Simulation summary

At the PBEsol, harmonic level, beta-brass (CuZn) [Pm-3m] (element: Zn) shows a lowest zone-centre optic phonon wavenumber calculated with PBEsol (negative when imaginary) of 210 1/cm, a PBEsol maximum zone-center phonon frequency without the nonanalytic term of 210 1/cm, a lowest cell-doubling zone-boundary phonon frequency from PBEsol (imaginary frequencies given as negative) of 24 1/cm, a PBEsol minimum phonon frequency ω_min (negative if imaginary, otherwise set to 0) of 0 1/cm, a maximum lattice vibrational frequency at the PBEsol level of 236 1/cm and a mean vibrational frequency calculated with the PBEsol functional of 149 1/cm.